DFT results

Ag6CdAl in P4/mmm
functional: DFT-HSE06
unit cell volume (8 atoms): 141.5 Å³
volume per atom: 17.69 Å³

Pt2Al in Fm-3m
functional: DFT-HSE06
unit cell volume: 191.5 Å³
number of atoms in the cell: 12
volume per atom: 15.96 Å³